Crystal	Space group	Method	Remark	Result	experimental value
LuCo<sub>3</sub>B<sub>2</sub>	P6/mmm, No. 191	r2SCAN	metallic, and in good metals electrons carry most of the heat	electronic thermal conductivity LσT at 300 K (Wiedemann–Franz) 45 W m-1 K-1; K/μ 1.53; longitudinal sound velocity 6.47 km/s; v<sub>t</sub> 3.82 km/s; average sound velocity 4.23 km/s; Debye temperature T<sub>D</sub> 576 K; minimum lattice thermal conductivity κ<sub>min</sub> 1.6 W m-1 K-1	Debye temperature 476 K (calorimetric, specific heat)
L12 Fe<sub>3</sub>Ge	-	r2SCAN	-	bulk modulus 170 GPa	-
Cs<sub>2</sub>Pu<sub>3</sub>O<sub>8</sub>(TeO<sub>3</sub>)<sub>2</sub>	P-1, No. 2	r2SCAN+U	-	5p orbital population per Cs atom (occupied states) 5.9; VBM-referenced center of mass of the occupied Cs 5p partial DOS -6.75 eV; 6d orbital population per Pu atom (occupied states) 1.6; VBM-referenced center of mass of the occupied Pu 6d partial DOS -3.74 eV; 5f orbital population per Pu atom (occupied states) 4.8; VBM-referenced center of mass of the occupied Pu 5f partial DOS -2.12 eV	-
Na<sub>3</sub>Os<sub>2</sub>Sb<sub>5</sub>	P-1, No. 2	r2SCAN	-	ΔH<sub>f</sub> -0.2 eV per atom	-